Simulation summary

## tetragonal Zr4MoZn3 (P4/mmm, #123)
DFT (r2SCAN) results
(ρλ)_max (worst transport axis): 24.1 ×10⁻¹⁶ Ω m²

## Mn7(PO4)6 (P-1)
DFT (r2SCAN) results
remark: without scattering by spins
BTE-calculated LTC along the a axis at room temperature using r2SCAN: 1.61 W m⁻¹ K⁻¹
b-axis κ_l at room temperature obtained by solving the BTE with the r²SCAN functional: 1.12 W m⁻¹ K⁻¹
phonon thermal conductivity along the c axis at room temperature from r2SCAN Boltzmann transport calculations: 1.21 W m⁻¹ K⁻¹
isotropic average of the lattice thermal conductivity tensor at room temperature without isotopic disorder (phonon Boltzmann equation, r2SCAN meta-GGA): 1.26 W m⁻¹ K⁻¹
highest principal lattice thermal conductivity (LTC) at room temperature from an r2SCAN phonon BTE calculation: 1.62 W m⁻¹ K⁻¹

## monoclinic Y8Co5 (P21/c, #14)
DFT (r2SCAN) results
ħω_p: 0.90 eV
RMS Fermi velocity: 1.02 ×10⁵ m/s
λ × ρ_0: 67.5 ×10⁻¹⁶ Ω m²
minimum unscreened plasma frequency: 0.63 eV
ω_p,max: 1.09 eV
ρλ product along the best axis: 47.7 ×10⁻¹⁶ Ω m²

## trigonal Rb3CaHg2F9 (P-3m1, #164)
DFT (r2SCAN) results
avg. Bader vol. (Rb): 27.0 Å³
avg. Bader vol. (Ca): 11.2 Å³
avg. Bader vol. (Hg): 17.5 Å³
avg. Bader vol. (F): 16.4 Å³

## tetragonal Mn2Co2RhPtAl2 (P-4m2, #115)
DFT (r2SCAN) results
unscreened Drude ħω_p: 3.90 eV
first (lowest) plasmon energy: 17.83 eV
solar energy absorption of an opaque layer: 50 %
daylight transmittance of a 10 nm film: 23 %
width of the photon-energy range with hyperbolic dispersion: 0.00 eV
absorptive part ε_2 of the interband dielectric function averaged from 800 to 2500 nm: 18

## tetragonal ZrAu2 (I4/mmm, #139)
revPBE results
mean atomic volume: 19.4 Å^3/atom

## Th2N2Se (P-3m1), +1% uniaxial strain along [1-100]
DFT (r2SCAN) results
strain energy E_s: 0.951 meV per atom
uniaxial stress (+ tensile, − compressive): 1.498 GPa

## trigonal TlRaIO6 (P312, #149)
DFT (r2SCAN) results
ΔE_hull: 0.0 meV per atom
cohesive energy: 3.60 eV per atom
mass density: 6.91 g/cm³
ΔE_f with SOC: -1.154 eV per atom

## BaPaZnP3 (P21/m)
r2SCAN+rVV10 results
zz component of the Ba electric-field-gradient tensor in its principal axis system: -3.37 ×10²¹ V/m²
barium electric field gradient (EFG) asymmetry parameter: 0.08
magnitude of e²qQ/h at the Ba site: 19.2 MHz
position of the highest-frequency peak in the barium NQR spectrum: 9.62 MHz
zz component of the Pa electric-field-gradient tensor in its principal axis system: 17.4 ×10²¹ V/m²
protactinium electric field gradient (EFG) asymmetry parameter: 0.25

## hexagonal Ta5CN4 (P-6m2, #187), F_N (site 2 of 2), on 1 of 16 sublattice sites
hybrid DFT (HSE06) results
substitution energy E_sub: 2.20 eV

## monoclinic PbMnInBr5 (C2/c, #15)
r2SCAN+U+rVV10 results
splitting between the top valence band and the next same-spin band: 0.04 eV

## orthorhombic Mg2CoV2O8 (Cmce, #64)
r2SCAN+U shifted to the HSE06 gap results
refractive index n along [100] at λ = 589 nm: 2.23
RI at 589 nm (along b): 2.10
refractive index for 589 nm light polarised parallel to the c-axis: 2.17

## alpha-PbO2-type SnO2 (Pbcn, #60)
r2SCAN+rVV10 results
elastic shear modulus: 91 GPa
modulus of elasticity: 239 GPa
measured: SnO2 (P42/mnm): Young's modulus = 230 GPa (typical, dense ceramic); SnO2 (cassiterite (rutile structure), P42/mnm): shear modulus = 101.8 GPa (298 K, isotropic average)

## BaReH9 (P63/mmc), (10-10) surface, ending in H over 4 H, Re and 2 H, from the bulk band edges
hybrid DFT (HSE06) results
surface EA: 3.16 eV

## orthorhombic Sr2ZrSe4 (Pbcn, #60)
DFT (r2SCAN) results
mean atomic volume: 28.4 Å^3/atom

## B2 KCl (Pm-3m)
hybrid DFT (HSE06) results
high-frequency dielectric constant: 2.51
optical index n: 1.58
birefringence magnitude: 0.000
reflectance in the transparent region below the gap: 0.051
electronic polarizability α_e: 4.15 Å³ per formula unit
measured: KCl (NaCl type, Fm-3m): electronic permittivity = 2.1 (infrared reflectivity oscillator fit); KCl (phase not stated): refractive index = 1.49 (average index)

## rhombohedral CuGePS (R3m, #160)
DFT (LDA) results
mean atomic volume: 18.2 Å^3/atom

## triclinic CrV3S6 (P-1, #2)
DFT (r2SCAN) results
mean atomic volume: 17.0 Å^3/atom

## tetragonal ScTi2Ta (P4/mmm, #123)
DFT (r2SCAN) results
ħω_p: 2.92 eV
RMS Fermi velocity: 2.42 ×10⁵ m/s
λ × ρ_0: 15.1 ×10⁻¹⁶ Ω m²
minimum unscreened plasma frequency: 2.88 eV
ω_p,max: 3.02 eV
ρλ product along the best axis: 15.0 ×10⁻¹⁶ Ω m²

## a-Sn25.2In9.8O65
r2SCAN+rVV10 results
remark: a learned potential made the glass
harmonic lattice specific heat C_V at 100 K: 0.156 kJ/(kg K)
harmonic lattice specific heat C_V at 150 K: 0.232 kJ/(kg K)
harmonic lattice specific heat C_V at 200 K: 0.292 kJ/(kg K)
harmonic lattice specific heat C_V at 250 K: 0.336 kJ/(kg K)
harmonic lattice specific heat C_V at room temperature: 0.369 kJ/(kg K)
harmonic lattice specific heat C_V at 400 K: 0.410 kJ/(kg K)

## monoclinic HfNb8(203) surface (C2/m, #12), HfNb8-terminated, with HfNb8 beneath
DFT (r2SCAN) results
direction-averaged surface stress (tensile positive): 2.4 N/m

## orthorhombic La2Co5Zn5 (Pmmm, #47)
DFT (r2SCAN) results
avg. Bader vol. (La): 21.0 Å³
avg. Bader vol. (Co): 15.5 Å³
avg. Bader vol. (Zn): 14.8 Å³

## hexagonal VFeB4 (P6/mmm, #191)
DFT (r2SCAN) results
(ρλ)_max (worst transport axis): 107 ×10⁻¹⁶ Ω m²

## monoclinic C3H6S (P21/c, #14)
rVV10 results
longest C–neighbour distance in the first coordination sphere: 1.108 Å